Computed values

Within r²SCAN, FeCo4Ga5 (P4/mmm, tetragonal) is found to have a C11 of 277 GPa, a C12 of 108 GPa, a C13 of 123 GPa, a C33 of 209 GPa, a C44 of 99.4 GPa and a C66 of 113 GPa.

ReO3-type MoO3 (Pm-3m, cubic) was studied in r²SCAN, where its C11 equals 594 GPa, its C12 equals 50.6 GPa and its C44 equals 68.7 GPa.

Within r²SCAN, Sr3Sn5 (Cmcm, orthorhombic) is found to have a C11 of 61.4 GPa, a C12 of 23.0 GPa, a C13 of 19.8 GPa, a C22 of 63.9 GPa, a C23 of 18.0 GPa and a C33 of 74.9 GPa.

Within r²SCAN, La3Al4Ge2 (C2/m) is found to have a C11 of 138 GPa, a C12 of 41.2 GPa, a C13 of 26.3 GPa, a C22 of 161 GPa, a C23 of 41.4 GPa and a C33 of 153 GPa.

C8H6O2N2S4 (P-1, triclinic) was studied in r²SCAN+rVV10, where its C24 equals -2.0 GPa, its C25 equals 1.2 GPa, its C26 equals -6.4 GPa, its C34 equals -7.6 GPa, its C35 equals -11.8 GPa and its C36 equals 5.2 GPa.

Within r²SCAN, Ca3Cu2Al7 (R-3m, rhombohedral) is found to have a C11 of 135 GPa, a C12 of 36.6 GPa, a C13 of 38.0 GPa, a C33 of 154 GPa, a C44 of 56.0 GPa and a C14 of -3.4 GPa.

Na3TaF8 (C2/c, monoclinic) was studied in r²SCAN, where its C11 equals 80.9 GPa, its C12 equals 35.7 GPa, its C13 equals 35.8 GPa, its C22 equals 75.1 GPa, its C23 equals 36.7 GPa and its C33 equals 85.4 GPa.

Rh6PtGa (C2/m, monoclinic) was studied in r²SCAN, where its C44 equals 137 GPa, its C55 equals 93.2 GPa, its C66 equals 139 GPa, its C15 equals -25.3 GPa, its C25 equals -1.7 GPa and its C35 equals 33.2 GPa.

K3Tm(PO4)2 (P21/m) was studied in r²SCAN, where its C11 equals 94.0 GPa, its C12 equals 20.6 GPa, its C13 equals 32.7 GPa, its C22 equals 135 GPa, its C23 equals 45.5 GPa and its C33 equals 160 GPa.

InBi4 (C2/m) was studied in r²SCAN+rVV10, where its C11 equals 83.7 GPa, its C12 equals 11.8 GPa, its C13 equals 22.8 GPa, its C22 equals 38.6 GPa, its C23 equals 44.8 GPa and its C33 equals 58.0 GPa.

Within r²SCAN, Zr2ZnSi2 (C2/m, monoclinic) is found to have a C46 of -14.0 GPa.

C18H28MnN6O2S2 (P-1, triclinic) was studied in r²SCAN+rVV10, where its C44 equals 10.1 GPa, its C55 equals 7.7 GPa, its C66 equals 2.5 GPa, its C14 equals 2.4 GPa, its C15 equals -0.4 GPa and its C16 equals -2.1 GPa.

Ba3Pd4As4 (Pmmm, orthorhombic) was studied in r²SCAN, where its C44 equals 34.6 GPa, its C55 equals 31.7 GPa and its C66 equals 34.1 GPa.

ScCuAl2 (Cmcm, orthorhombic) was studied in r²SCAN, where its C44 equals 69.5 GPa, its C55 equals 111 GPa and its C66 equals 62.9 GPa.

Within r²SCAN, CoIrP (F-43m, cubic) is found to have a C11 of 518 GPa, a C12 of 146 GPa and a C44 of 67.6 GPa.

MgVF5 (C2/c) was studied in r²SCAN+U (remark: elastically unstable), where its C46 equals 32.8 GPa.

Within r²SCAN+U, Cs2MnO4 (Pnma, orthorhombic) is found to have a C11 of 43.1 GPa, a C12 of 18.5 GPa, a C13 of 17.3 GPa, a C22 of 42.6 GPa, a C23 of 17.0 GPa and a C33 of 40.0 GPa.

CaLaMnNbO6 (Pc, monoclinic) was studied in r²SCAN+U and HSE06, where its C44 equals 84.0 GPa, its C55 equals 70.5 GPa, its C66 equals 56.0 GPa, its C15 equals 2.1 GPa, its C25 equals -5.6 GPa and its C35 equals 6.0 GPa.

Within r²SCAN+rVV10, Mg2Al2Se5 (P-3m1, trigonal) is found to have a C11 of 101 GPa, a C12 of 35.8 GPa, a C13 of 14.9 GPa, a C33 of 53.9 GPa, a C44 of 13.5 GPa and a C14 of 1.8 GPa.

kermesite (Sb2OS2) was studied in r²SCAN+rVV10, where its C45 equals -10.4 GPa, its C46 equals 4.0 GPa and its C56 equals -3.7 GPa.

Ni2GeSi (P21/m) was studied in r²SCAN, where its C44 equals 92.7 GPa, its C55 equals 130 GPa, its C66 equals 127 GPa, its C15 equals 10.0 GPa, its C25 equals -0.5 GPa and its C35 equals -13.9 GPa.

MoRh6Zn (P4/mmm, tetragonal) was studied in r²SCAN, where its C11 equals 385 GPa, its C12 equals 188 GPa, its C13 equals 200 GPa, its C33 equals 357 GPa, its C44 equals 154 GPa and its C66 equals 173 GPa.

ScV2O6 (Cm) was studied in r²SCAN+U, where its C44 equals 60.1 GPa, its C55 equals 48.6 GPa, its C66 equals 27.1 GPa, its C15 equals -35.2 GPa, its C25 equals 7.4 GPa and its C35 equals -41.9 GPa.

Ti4InAlC2 (P-6m2) was studied in r²SCAN, where its C11 equals 316 GPa, its C12 equals 68.2 GPa, its C13 equals 59.7 GPa, its C33 equals 279 GPa and its C44 equals 105 GPa.